Calculated properties

La6AuZn intermetallic (space group I4/mmm); r2SCAN meta-GGA; density of states at the Fermi energy: 0.81 per eV per atom
Ba6PdPtAu intermetallic (space group P-31c); r2SCAN meta-GGA; density of states at the Fermi energy: 0.56 per eV per atom
Mn5Pd6In intermetallic (space group P2/m); r2SCAN meta-GGA; density of states at the Fermi energy: 0.43 per eV per atom
Y5Al2Sb (yttrium aluminum antimonide) (space group I4/mcm); r2SCAN meta-GGA; density of states at the Fermi energy: 0.90 per eV per atom
CaNiSi2 (calcium nickel silicide) (space group R-3m); r2SCAN meta-GGA; density of states at the Fermi energy: 0.27 per eV per atom
Hf3Fe2Zn3 (space group P-62m); r2SCAN meta-GGA; density of states at the Fermi energy: 0.54 per eV per atom
Y2Ni15Ga2 (space group R-3m); r2SCAN meta-GGA; density of states at the Fermi energy: 0.85 per eV per atom
BaMg13 intermetallic (space group Fm-3c); r2SCAN meta-GGA; density of states at the Fermi energy: 0.29 per eV per atom
ZrNb2Mo (space group P4/mmm); r2SCAN meta-GGA; density of states at the Fermi energy: 1.14 per eV per atom
Pt3IrS8 (platinum iridium sulfide) (space group R-3m); r2SCAN+rVV10; density of states at the Fermi energy: 0.43 per eV per atom
Al2Zr4CN (space group P-3m1); r2SCAN meta-GGA; density of states at the Fermi energy: 0.43 per eV per atom
Y5Bi4Te (yttrium bismuth telluride) (space group Immm); r2SCAN+rVV10; density of states at the Fermi energy: 0.23 per eV per atom
Pt2MoGeSi2 (space group Pmc21); r2SCAN meta-GGA; density of states at the Fermi energy: 0.20 per eV per atom
Ti4Ta2Au3C3 (titanium tantalum gold carbide) (space group C2/c); r2SCAN meta-GGA; density of states at the Fermi energy: 0.42 per eV per atom
ZrTa4Mo5 (space group P4/mmm); r2SCAN meta-GGA; density of states at the Fermi energy: 0.84 per eV per atom
Sr2Pd4GaAs3 (strontium palladium gallium arsenide) (space group P-4m2); r2SCAN meta-GGA; density of states at the Fermi energy: 0.56 per eV per atom
CaHf2Zn9 intermetallic (space group R-3m); r2SCAN meta-GGA; density of states at the Fermi energy: 0.43 per eV per atom
LaIr2SnP (lanthanum iridium tin phosphide) (space group P4/nmm); r2SCAN meta-GGA; density of states at the Fermi energy: 0.33 per eV per atom
Sc3Pt4In4 intermetallic (space group Immm); r2SCAN meta-GGA; density of states at the Fermi energy: 0.34 per eV per atom
TiNbSn2Sb2 (titanium niobium tin antimonide) (space group P4mm); r2SCAN meta-GGA; density of states at the Fermi energy: 0.34 per eV per atom
ScCu6Au6 (space group Immm); r2SCAN meta-GGA; density of states at the Fermi energy: 0.36 per eV per atom
TiVW (space group P-1); r2SCAN meta-GGA; density of states at the Fermi energy: 1.10 per eV per atom
Mg4Zn7 (space group C2/m); r2SCAN meta-GGA; density of states at the Fermi energy: 0.22 per eV per atom
PtInBi intermetallic (space group F-43m); r2SCAN meta-GGA; density of states at the Fermi energy: 0.34 per eV per atom
Ti3Cu3Ga2 intermetallic (space group Pmmm); r2SCAN meta-GGA; density of states at the Fermi energy: 0.50 per eV per atom
Ti5Ni2Ge (titanium nickel germanide) (space group I4/mcm); r2SCAN meta-GGA; density of states at the Fermi energy: 0.95 per eV per atom
ScMg4Cu5 (space group P4/mmm); r2SCAN meta-GGA; density of states at the Fermi energy: 0.37 per eV per atom
CaCu3Al2 (space group Cmmm); r2SCAN meta-GGA; density of states at the Fermi energy: 0.37 per eV per atom
Y8AgIn3 intermetallic (space group P63mc); r2SCAN meta-GGA; density of states at the Fermi energy: 0.76 per eV per atom
YbIn2 intermetallic (space group P63/mmc); r2SCAN meta-GGA; density of states at the Fermi energy: 0.31 per eV per atom
Zr6AlS2 (zirconium aluminum sulfide) (space group Pnnm); r2SCAN meta-GGA; density of states at the Fermi energy: 0.55 per eV per atom
YSc2MgPt2 intermetallic (space group P-3m1); r2SCAN meta-GGA; density of states at the Fermi energy: 0.66 per eV per atom